First-principles data

| Formula | Space group | Method | Result |
|---|---|---|---|
| Au₂InSbSn | P3m1, No. 156 | r2SCAN | unit cell volume 122.3 Å³; number of formula units Z 1 |
| MoSi₆W₂ | C222, No. 21 | MACE-MPA-0 (machine-learned potential) | unit cell volume (Z = 2) 241.4 Å³ |
| CdCuO₄V | Cmcm, No. 63 | r²SCANh | unit cell volume (28 atoms) 348.3 Å³ |
| Ag₂La₂Pd₁₅ | R3̄m, No. 166 | r2SCAN | unit cell volume (hexagonal axes) 989.0 Å³; number of formula units Z 3 |
| Cu₃Sc₂ | I4/mmm, No. 139 | SG4 | unit cell volume (10 atoms) 155.1 Å³ |
| PPd₆Sb₂ | P6̄2m, No. 189 | PBEsol | unit cell volume (9 atoms) 145.2 Å³ |
| molybdenum diphosphide (MoP₂) | C2/m, No. 12 | PBEsol | unit cell volume 171.5 Å³; number of atoms in the cell 12 |
| Mo4IrRh3 | I4/mmm | HSE06 | unit cell volume 228.9 Å³; number of atoms in the cell 16 |
| TbNiGa2 | Cmmm | PBE | unit cell volume (16 atoms) 293.3 Å³ |
| Mn₂O₁₂Si₄Th | P4/nbm, No. 125 | r²SCAN+U+rVV10 | unit cell volume (38 atoms) 449.9 Å³ |
| palladium monoselenide (PdSe) | P6₃/mmc, No. 194 | SCAN | unit cell volume (4 atoms) 73.05 Å³ |
| Ta4V5 | I4/mmm | r2SCAN | unit cell volume (18 atoms) 278.4 Å³ |
| CaTe | F-43m | PET-OMat-S (machine-learned potential) | unit cell volume 360.1 Å³; number of formula units Z 4; volume per atom 45.01 Å³ |
| Ru₂ScTa | Fm3̄m, No. 225 | r²SCAN+rVV10 | unit cell volume 251.4 Å³; number of formula units Z 4 |
| AsF₉Sb₂ | Ama2, No. 40 | r2SCAN | unit cell volume 796.3 Å³; number of formula units Z 4; volume per atom 16.59 Å³ |
| AuCl₄K₂ | P4/mmm, No. 123 | optB88-vdW | unit cell volume (Z = 1) 201.3 Å³; volume per atom 28.76 Å³ |